First-principles data

1. (010)-oriented TiMo3 surface [Cmmm], thickness t = 4.5 Å: DFT (r2SCAN) computed bandgap 0.00 eV
2. TiGa2Al [I4/mmm]: DFT (r2SCAN) imaginary part of the interband dielectric function at 0.5 eV 18, imaginary part of the interband dielectric function at 0.75 eV 19, imaginary part of the interband dielectric function at 1 eV 13, imaginary part of the interband dielectric function at 1.25 eV 15, imaginary part of the interband dielectric function at 1.5 eV 20, imaginary part of the interband dielectric function at 2 eV 23
3. Na5HBr3F [Cm]: DFT (r2SCAN) electron effective mass 0.76 m₀
4. chromium(III) oxychloride (CrOCl) [Pmmn]: PBE0 magnetic moment 1.00 μB/atom
5. BaPd2InSn [P4/nmm], (112) surface: DFT (r2SCAN) surface formation energy 0.76 J/m²
6. Zr4CdAg [P4/mmm]: DFT (PBEsol) ρ(300 K) 47.8 μΩ cm
7. Li3MnZr2Se6 [C2/m]: DFT (r2SCAN) absolute value of eQV_zz/h at the zirconium nucleus 6.89 MHz, highest zero-field quadrupole resonance frequency of the Zr nuclei 2.06 MHz
8. TaPd [P4/mmm]: RPA@r²SCAN ΔHf -0.31 eV atom⁻¹
9. Zr2Fe3Ni4 [C2/m]: DFT (r2SCAN) bulk modulus 163 GPa
10. SrIr4In2Ge4 [I-42m]: DFT (r2SCAN) absolute value of eQV_zz/h at the indium nucleus 425 MHz, highest zero-field quadrupole resonance frequency of the In nuclei 69.2 MHz, Ge-site Vzz -18.9 ×10²¹ V/m², EFG asymmetry parameter η at the Ge site 0.11, absolute value of eQV_zz/h at the germanium nucleus 89.6 MHz, highest zero-field quadrupole resonance frequency of the Ge nuclei 14.9 MHz
11. Y2Ti4Al3N3 [C2/c]: DFT (r2SCAN) ⟨q_Bader⟩(Y) 1.63 e, ⟨q_Bader⟩(Ti) 1.38 e, ⟨q_Bader⟩(Al) -1.01 e, ⟨q_Bader⟩(N) -1.92 e
12. half-Heusler HfIrBi [F-43m]: DFT (r2SCAN) ΔHf -0.72 eV atom⁻¹